* Ag6Sn [R-3m]: r²SCAN average Bader charge of Ag -0.04 e, average Bader charge of Sn 0.27 e
* Ag2GaAlTe4 [I-4]: r2SCAN+rVV10 average Bader charge of Ag 0.15 e, average Bader charge of Ga 0.72 e, average Bader charge of Al 1.99 e, average Bader charge of Te -0.75 e
* Rb2PbHgO4 [C2]: r²SCAN average Bader charge of Rb 0.85 e, average Bader charge of Pb 1.84 e, average Bader charge of Hg 0.93 e, average Bader charge of O -1.12 e
* CaSn2Ge [P4/mmm]: r²SCAN average Bader charge of Ca 1.32 e, average Bader charge of Sn -0.35 e, average Bader charge of Ge -0.62 e
* Ni5(TeO3)4Cl2 [C2/c]: r2SCAN+U+rVV10 average Bader charge of Ni 1.36 e, average Bader charge of Te 2.34 e, average Bader charge of Cl -0.70 e, average Bader charge of O -1.23 e
* Ta3Nb6Mo [P21/m]: r²SCAN average Bader charge of Ta -0.10 e, average Bader charge of Nb 0.16 e, average Bader charge of Mo -0.68 e
* ZrAgZn11 [C2/m]: r²SCAN average Bader charge of Zr 1.45 e, average Bader charge of Ag -0.56 e, average Bader charge of Zn -0.08 e
* Cs2MgF4 [I4/mmm]: r²SCAN average Bader charge of Cs 0.90 e, average Bader charge of Mg 1.79 e, average Bader charge of F -0.90 e
* SmAg(C2O4)(SO4)·2H2O [P21/c]: r2SCAN+rVV10 average Bader charge of Ag 0.74 e, average Bader charge of Sm 2.35 e, average Bader charge of H 0.64 e, average Bader charge of C 1.76 e, average Bader charge of S 4.09 e, average Bader charge of O -1.33 e
* LiUO2(AsO4)·4H2O [P4/n]: r2SCAN+rVV10 average Bader charge of Li 0.91 e, average Bader charge of U 3.08 e, average Bader charge of H 0.63 e, average Bader charge of As 2.86 e, average Bader charge of O -1.19 e
* Pt3Ge4 [R-3m]: r²SCAN average Bader charge of Pt -0.80 e, average Bader charge of Ge 0.60 e
* SrAuZnSn2 [I-4m2]: r²SCAN average Bader charge of Sr 1.42 e, average Bader charge of Au -0.94 e, average Bader charge of Zn 0.07 e, average Bader charge of Sn -0.27 e
* Y2Pd5Cu5 [Pmmm]: r²SCAN average Bader charge of Y 1.84 e, average Bader charge of Pd -0.63 e, average Bader charge of Cu -0.11 e
* Ca2ScSbO6 [P21/m]: r²SCAN average Bader charge of Ca 1.60 e, average Bader charge of Sc 2.10 e, average Bader charge of Sb 3.05 e, average Bader charge of O -1.39 e
* K3NdP2S8 [P21/c]: r2SCAN+rVV10 average Bader charge of K 0.85 e, average Bader charge of Nd 1.97 e, average Bader charge of P 1.65 e, average Bader charge of S -0.98 e
* Ag2InGaO4 [P-3m1]: r²SCAN average Bader charge of Ag 0.52 e, average Bader charge of In 1.94 e, average Bader charge of Ga 1.97 e, average Bader charge of O -1.24 e
* K3TaPo3Se [R3m]: r2SCAN+rVV10 average Bader charge of K 0.80 e, average Bader charge of Ta 1.45 e, average Bader charge of Po -0.94 e, average Bader charge of Se -1.01 e
* Mg6Zn5Al [Cmmm]: r²SCAN average Bader charge of Mg 1.54 e, average Bader charge of Zn -1.55 e, average Bader charge of Al -1.48 e
* SrRhGa4 [Cmcm]: r²SCAN average Bader charge of Sr 1.31 e, average Bader charge of Rh -1.11 e, average Bader charge of Ga -0.05 e
* La2Ir3AlSi4 [P-4m2]: r²SCAN average Bader charge of La 1.57 e, average Bader charge of Ir -1.90 e, average Bader charge of Al 1.75 e, average Bader charge of Si 0.20 e
* CsCoOsP2 [I-4m2]: r²SCAN average Bader charge of Cs 0.75 e, average Bader charge of Co 0.24 e, average Bader charge of Os -0.14 e, average Bader charge of P -0.42 e
* Sc7Zr5 [Cm]: r²SCAN average Bader charge of Sc 0.86 e, average Bader charge of Zr -1.15 e
* La2Pd3ZnSb4 [P-4m2]: r²SCAN average Bader charge of La 1.59 e, average Bader charge of Pd -0.75 e, average Bader charge of Zn 0.21 e, average Bader charge of Sb -0.29 e
* YAg3In2 [C2/m]: r²SCAN average Bader charge of Y 1.67 e, average Bader charge of Ag -0.49 e, average Bader charge of In -0.10 e